Q: What does r2SCAN with spin–orbit coupling give for Sc2CrHfS6 (R3)?
A: The local orbital moment on Cr with [1 −0.37 0.35] as the spin quantisation axis is -0.031 Bohr magnetons.

Task: estimate the DFT (PBEsol) result for TiHg (Pmma).
Answer: min. optical phonon freq. at Γ (imag. as negative) 65.05 cm-1

Q: What does r2SCAN meta-GGA give for Zr2Pd2Cu (P4/mbm)?
A: The partial DOS of Zr 4d states at E_F per eV and Zr atom is 1.21, the partial DOS of Pd 4d states at E_F per eV and Pd atom is 0.15 and the partial DOS of Cu 3d states at E_F per eV and Cu atom is 0.15.

Q: What does HSE06 hybrid DFT give for NiRhO4 (P2/m)?
A: The computed band gap in one spin channel is 1.77 eV.

Task: estimate the r2SCAN with spin–orbit coupling result for zinc phosphide (Zn3P2) (Ia-3).
Answer: r2SCAN-calculated gap including spin-orbit effects 0.61 eV
In the lab, Zn3P2 (P42/nmc) shows a band gap of 1.5 eV.

Q: What does r2SCAN with HSE06 band edges give for Cl_O in lutetium niobate (LuNbO4) (P2/c) (4g site at (0.25, 0.07, 0.59)) (remark: further charges may be stable)?
A: The ZPL energy for hole capture by the 0 charge state is 3.95 eV, the Franck–Condon shift for hole capture at charge 0 is 0.73 eV, the mean phonon energy ħω for hole capture at q = 0 is 73 meV, the lower limit on the Huang–Rhys factor for hole capture by a center of charge 0 is 10.0, the ΔE_b (classical, nonradiative hole capture, q = 0) is 3.55 eV and the peak emission energy E_em for hole capture at charge 0 (if radiative) is 3.22 eV.

Task: estimate the r2SCAN meta-GGA result for the WGe2/Ge(001) interface.
Answer: γ_int 1.14 J m-2

Q: What does r2SCAN+rVV10 give for Fr2LiH3 (Cmcm)?
A: The electron m* (∥ c) is 0.60 m0, the electron effective mass m_e* along the b direction is 0.67 m0 and the effective electron mass in the a direction is 0.72 m0.

Task: estimate the r2SCAN meta-GGA result for a neutral Ti vacancy in TiCu2 (Cmcm) (Ti-rich).
Answer: unrelaxed defect formation energy 2.11 eV and change in total magnetization 1.5 Bohr magnetons

Task: estimate the r2SCAN meta-GGA result for Mg2Au8Al (Immm).
Answer: atomic volume 18 Å³/atom

Task: estimate the r2SCAN meta-GGA result for ScPd4 (Imma).
Answer: imaginary part of the interband dielectric function at 0.5 eV 36, imaginary part of the interband dielectric function at 0.75 eV 33, imaginary part of the interband dielectric function at 1 eV 36, imaginary part of the interband dielectric function at 1.25 eV 30, imaginary part of the interband dielectric function at 1.5 eV 28 and imaginary part of the interband dielectric function at 2 eV 27

Task: estimate the r2SCAN+rVV10 with HSE06 band edges result for As_Se in RbBSe3 (P21/c) (Wyckoff 4e, x = 0.44, y = 0.68, z = 0.68).
Answer: no. of unpaired electrons for defect charge +1 0.00, no. of unpaired electrons for defect charge 0 1 and no. of unpaired electrons for defect charge -1 0.00

Q: What does HSE06 with spin–orbit coupling give for BaSrMgAsP (Cmc21)?
A: The intrinsic S at 900 K is -381 μV/K.

Task: estimate the EAM (force field) result for ordered W0.8Mo0.2 (Fmmm) (+2.4% [010] uniaxial strain, lateral dimensions fixed).
Answer: min. optical phonon freq. at Γ (imag. as negative) 76.12 cm-1

Q: What does r2SCAN meta-GGA give for Ba4FeGa2S6F4 (Pnma)?
A: The mean Bader charge on barium atoms is 1.62 e, the mean Bader charge on iron atoms is 1.15 e, the mean Bader charge on gallium atoms is 1.31 e, the mean Bader charge on sulfur atoms is -1.14 e and the mean Bader charge on fluorine atoms is -0.86 e.

Task: estimate the r2SCAN meta-GGA result for Pd2CuAl4 (P4/mmm).
Answer: formation enthalpy -0.6 eV per atom

Q: What does HSE06 hybrid DFT give for a-Se0.481Te0.259Si0.19As0.07 (remark: a learned potential made the glass)?
A: The computed energy gap excluding band tails is 2.040 eV.

Q: What does r2SCAN meta-GGA give for Ag6AlF12 (R-3)?
A: The nearest-neighbour Al–F distance is 1.82 Å and the nearest-neighbour Ag–F distance is 2.17 Å.

Q: What does r2SCAN meta-GGA give for a random solid solution of Pd1−xAux (x = 0.254) (Fm-3m)?
A: The atomic volume is 16 Å³/atom.

Task: estimate the HSE06 with spin–orbit coupling result for Sr2MgBi2 (Cmc21).
Answer: thermoelectric power of the undoped crystal at 300 K with density-of-states scattering -786 μV/K, thermoelectric power of the undoped crystal at 600 K with density-of-states scattering -387 μV/K and thermoelectric power of the undoped crystal at 900 K with density-of-states scattering -252 μV/K

Task: estimate the r2SCAN+rVV10 result for Ba2LaSnSe5 (Cmc21).
Answer: shear modulus of elasticity 18.9 GPa, Young's modulus 48.1 GPa, ν 0.28, density ρ 5.46 g/cm3, bulk modulus 34.0 GPa and Ranganathan–Ostoja-Starzewski anisotropy index 0.68

Task: estimate the HSE06 with spin–orbit coupling result for In0.1875Al0.5Ga0.3125N/Al0.0625Ga0.9375N on GaN(10−10).
Answer: CBO (Al0.0625Ga0.9375N relative to In0.1875Al0.5Ga0.3125N) 0.055 eV, computed energy gap of In0.1875Al0.5Ga0.3125N 3.407 eV and computed energy gap of Al0.0625Ga0.9375N 3.323 eV

Task: estimate the PET-OMat-S (machine-learned potential) result for Ta2PdSi2 (Immm).
Answer: bulk modulus K 193 GPa

Q: What does r2SCAN meta-GGA give for Pb3Zr2TiO9 (Cm)?
A: The formation enthalpy is -2.6 eV per atom.